* TiTl2LiBr6 (space group C2/m): r2SCAN+U+rVV10 hole effective mass mh* at 2° from [001] 1.8 m0, effective hole mass along a direction tilted 2° from the normal to the b–c plane 9.2 m0, m*h,b 14 m0
* BaHCl3 (space group P21/c): r2SCAN+rVV10 hole effective mass mh* at 20° from [001] 3.8 m0, effective hole mass along a direction tilted 20° from the normal to the b–c plane 6.9 m0, m*h,b 11 m0
* ZnHgNa2Br6 (space group R32): r2SCAN+rVV10 valence-band hole effective mass within the ab plane 1.1 m0, m*h,∥c 40 m0
* CoAg2Ba2O2Se2 (space group I4/mmm): DFT (r2SCAN) valence-band hole effective mass within the ab plane 0.66 m0, m*h,∥c 3.5 m0